We ran the study of adsorption in HSE06 (starting from r2SCAN's structures) on a ZrMoN$_{2}$(103) slab (Pnma, #62) (slab: large) and found that its HSE06 ΔE$_{ads}$(H) is -1.05 eV.